Calculated properties

- WSe2 in P-6m2: r²SCAN+rVV10 unit cell volume (9 atoms) 192.6 Å³
- Pd2HfIn in Fm-3m: revPBE unit cell volume (16 atoms) 292.6 Å³
- SnPd4In in Cmmm: PET-OMat-S (machine-learned potential) volume of the conventional unit cell (Z = 2) 205.8 Å³, volume per atom 17.15 Å³
- Ga6PAs4Sb in P3m1: HISS conventional cell volume 275.4 Å³, number of formula units Z 1
- ZrAuLi in I4mm: SevenNet-0 (machine-learned potential) (remark: doubtful: it relaxed to a cell whose proportions differ from the given one's by over 8%) volume of the unit cell (Z = 2) 107.6 Å³, volume per atom 17.94 Å³
- Zr2TiSi2 in P4/mbm: DFT (r2SCAN) unit cell volume 176.8 Å³, number of formula units Z 2, volume per atom 17.68 Å³
- ZnCd2O3 in Cmc21: DFT (r2SCAN) volume of the conventional unit cell 349.8 Å³, number of formula units Z 4
- Ag3Sb in Pmmn: DFT (PBE) unit cell volume (8 atoms) 159.2 Å³, volume per atom 19.91 Å³
- Zn2GeTiP4 in I-4: DFT (r2SCAN) volume of the conventional unit cell (Z = 2) 328.0 Å³
- BaSi6 in Cmcm: r²SCAN+rVV10 cell volume V (28 atoms) 556.9 Å³, volume per atom 19.89 Å³
- Ba4Sr2Pd in C2/m: DFT (r2SCAN) volume of the conventional unit cell (Z = 2) 779.5 Å³
- Li2Ni9Ga6Ge2 in R-3m: DFT (r2SCAN) volume of the conventional unit cell (hexagonal axes, 57 atoms) 750.7 Å³, volume per atom 13.17 Å³
- K2NaLiSSe in Pmm2: DFT (PBEsol) cell volume 148.8 Å³, number of atoms in the cell 6, volume per atom 24.80 Å³
- Ba5Bi2O2 in P4/mmm: DFT (r2SCAN) unit cell volume 310.6 Å³, number of atoms in the cell 9
- MnNi7 in P-6m2: DFT (PBEsol) conventional cell volume 84.96 Å³, number of formula units Z 1
- NbCo2Ga in I4/mmm: DFT (r2SCAN) unit-cell volume 103.9 Å³, number of formula units Z 2